antifluorite Li2Se [Fm-3m]; DFT-PBE; G_Hill 26.38 GPa; E_VRH 62.78 GPa; C11 66.56 GPa; C12 17.29 GPa; C44 27.62 GPa